crystal, symmetry, functional, shear modulus [GPa], modulus of elasticity [GPa]
orthorhombic NiHfSi, "Pnma, orthorhombic", r2SCAN, 115, 285
hexagonal SnAgPr, "P6_3mc, hexagonal", r2SCAN, 41, 104
orthorhombic AuLiS, "Fddd, orthorhombic", r2SCAN+rVV10, 13, 35
monoclinic Mn3Cu2O8, "C2/m, monoclinic", r2SCAN, 76, 196